First-principles data

DFT-r2SCAN gives MgGaAl in P-6m2 an interband ε2 (3 eV) of 11 and an interband ε2 (5 eV) of 2.0.
r2SCAN+rVV10 gives BaSrPdIn in R3m an interband ε2 (0.5 eV) of 39, an interband ε2 (0.75 eV) of 31, an interband ε2 (1 eV) of 31, an interband ε2 (1.25 eV) of 20, an interband ε2 (1.5 eV) of 16 and an interband ε2 (2 eV) of 7.1.
DFT-r2SCAN predicts that TiBe₃ in R3̄m has an interband ε2 (3 eV) of 14 and an interband ε2 (5 eV) of 7.3.
DFT-r2SCAN gives ZrRhPt in P6₃/mmc an interband ε2 (0.5 eV) of 62, an interband ε2 (0.75 eV) of 35, an interband ε2 (1 eV) of 20, an interband ε2 (1.25 eV) of 20, an interband ε2 (1.5 eV) of 18 and an interband ε2 (2 eV) of 30.
DFT-r2SCAN gives BaCuAl in Pnma an interband ε2 (3 eV) of 7.4 and an interband ε2 (5 eV) of 4.5.
DFT-r2SCAN predicts that Y₆GeAs₂S₃ in C2/m has an interband ε2 (0.5 eV) of 2.8, an interband ε2 (0.75 eV) of 1.2, an interband ε2 (1 eV) of 1.6, an interband ε2 (1.25 eV) of 2.1, an interband ε2 (1.5 eV) of 3.2 and an interband ε2 (2 eV) of 5.6.
DFT-r2SCAN gives PtZnSi in Pnma an interband ε2 (0.5 eV) of 14, an interband ε2 (0.75 eV) of 19, an interband ε2 (1 eV) of 30, an interband ε2 (1.25 eV) of 41, an interband ε2 (1.5 eV) of 31 and an interband ε2 (2 eV) of 21.
DFT-r2SCAN gives Pd12In3Al in P4/mmm an interband ε2 (0.5 eV) of 32, an interband ε2 (0.75 eV) of 23, an interband ε2 (1 eV) of 25, an interband ε2 (1.25 eV) of 23, an interband ε2 (1.5 eV) of 30 and an interband ε2 (2 eV) of 30.
DFT-r2SCAN gives ThMgZn in P6̄2m an interband ε2 (0.5 eV) of 87, an interband ε2 (0.75 eV) of 67, an interband ε2 (1 eV) of 65, an interband ε2 (1.25 eV) of 52, an interband ε2 (1.5 eV) of 47 and an interband ε2 (2 eV) of 24.
DFT-r2SCAN predicts that Ba2Mg2Zn3 in C2/m has an interband ε2 (0.5 eV) of 77, an interband ε2 (0.75 eV) of 69, an interband ε2 (1 eV) of 44, an interband ε2 (1.25 eV) of 30, an interband ε2 (1.5 eV) of 23 and an interband ε2 (2 eV) of 17.
DFT-r2SCAN predicts that BaZnP₂ in I4/mmm has an interband ε2 (0.5 eV) of 5.6, an interband ε2 (0.75 eV) of 4.6, an interband ε2 (1 eV) of 7.8, an interband ε2 (1.25 eV) of 3.5, an interband ε2 (1.5 eV) of 2.5 and an interband ε2 (2 eV) of 1.9.
DFT-r2SCAN predicts that NbNi9As2 in P4/mmm has an interband ε2 (0.5 eV) of 56, an interband ε2 (0.75 eV) of 43, an interband ε2 (1 eV) of 41, an interband ε2 (1.25 eV) of 53, an interband ε2 (1.5 eV) of 50 and an interband ε2 (2 eV) of 26.